{"formula": "NaNiMoF₆", "sg": "P4₂nm", "xc": "r²SCAN+U", "conventional cell volume [Å³]": 230.2, "number of formula units Z": 2, "volume per atom [Å³]": 12.79}
{"formula": "NaPdAg", "sg": "Imma", "xc": "DFT (r2SCAN)", "conventional cell volume [Å³]": 231.1, "number of atoms in the cell": 12}
{"formula": "TiNb3P8", "sg": "Pm", "xc": "DFT (r2SCAN)", "conventional cell volume [Å³]": 190.8, "number of atoms in the cell": 12, "volume per atom [Å³]": 15.90}
{"formula": "TaVN₂", "sg": "P3m1", "xc": "DFT (r2SCAN)", "conventional cell volume [Å³]": 136.7, "number of atoms in the cell": 12}
{"formula": "Ca₈Gd₁₅AuO₃₂", "sg": "C2/m", "xc": "DFT (r2SCAN)", "conventional cell volume [Å³]": 1831, "number of formula units Z": 2, "volume per atom [Å³]": 16.35}
{"formula": "Ba₅Pt₂Au₂", "sg": "Cmce", "xc": "DFT (r2SCAN)", "conventional cell volume [Å³]": 1214, "number of formula units Z": 4}
{"formula": "LiHIBr", "sg": "Cm", "xc": "DFT (PBEsol)", "conventional cell volume [Å³]": 204.0, "number of atoms in the cell": 8}
{"formula": "WS₃", "sg": "P4/nmm", "xc": "GFN1-xTB (tight binding)", "remark": "doubtful: it relaxed to a cell whose proportions differ from the given one's by over 8%", "conventional cell volume (Z = 2) [Å³]": 214.3}
{"formula": "YBiMg2O6", "sg": "R3", "xc": "DFT (r2SCAN)", "conventional cell volume (hexagonal axes) [Å³]": 365.7, "number of atoms in the cell": 30}
{"formula": "SrCa₂Ni₃", "sg": "C2/m", "xc": "r²SCAN+rVV10", "conventional cell volume [Å³]": 617.0, "number of formula units Z": 4, "volume per atom [Å³]": 25.71}
{"formula": "Th₂N₃H", "sg": "P3m1", "xc": "DFT (r2SCAN)", "conventional cell volume [Å³]": 85.98, "number of atoms in the cell": 6}
{"formula": "InAl₂P₃", "sg": "Cc", "xc": "DFT (PBEsol)", "conventional cell volume [Å³]": 526.2, "number of atoms in the cell": 24, "volume per atom [Å³]": 21.93}
{"formula": "CdZnNCl", "sg": "P3m1", "xc": "DFT (r2SCAN)", "conventional cell volume [Å³]": 79.40, "number of formula units Z": 1}
{"formula": "Sn₃PSe₂", "sg": "I4/mmm", "xc": "r²SCAN+rVV10", "conventional cell volume [Å³]": 298.3, "number of formula units Z": 2}
{"formula": "ordered Sn₀.₂₅Ge₀.₂₅Si₀.₅", "sg": "P6₃mc", "xc": "DFT (r2SCAN)", "conventional cell volume [Å³]": 193.4, "number of atoms in the cell": 8}
{"formula": "Sr₄TlGe₃", "sg": "Imm2", "xc": "DFT (r2SCAN)", "conventional cell volume [Å³]": 491.4, "number of formula units Z": 2, "volume per atom [Å³]": 30.71}
{"formula": "TiNbO₄", "sg": "Cm", "xc": "DFT (r2SCAN)", "conventional cell volume (Z = 6) [Å³]": 402.1, "volume per atom [Å³]": 11.17}
{"formula": "Ga₂AlAsN₂", "sg": "C222₁", "xc": "DFT (PBEsol)", "conventional cell volume [Å³]": 341.9, "number of formula units Z": 4}
{"formula": "Li₂TaNbO₆", "sg": "R3", "xc": "DFT (LDA)", "conventional cell volume (hexagonal axes) [Å³]": 306.3, "number of formula units Z": 3}
{"formula": "NpF₃", "sg": "P6₃/m", "xc": "DFT (r2SCAN)", "conventional cell volume (8 atoms) [Å³]": 127.8, "volume per atom [Å³]": 15.97}
{"formula": "In₂HfSiO₇", "sg": "Cm", "xc": "MACE-MPA-0 (machine-learned potential)", "conventional cell volume [Å³]": 309.7, "number of formula units Z": 2}
{"formula": "La2Mo3O12", "sg": "C2/c", "xc": "DFT (r2SCAN)", "conventional cell volume [Å³]": 1034, "number of atoms in the cell": 68}
{"formula": "MnTiNbAu", "sg": "P4mm", "xc": "DFT (PBEsol)", "conventional cell volume [Å³]": 62.43, "number of formula units Z": 1, "volume per atom [Å³]": 15.61}
{"formula": "YRhInGa₄", "sg": "P4/mmm", "xc": "DFT (r2SCAN)", "conventional cell volume [Å³]": 132.2, "number of formula units Z": 1, "volume per atom [Å³]": 18.88}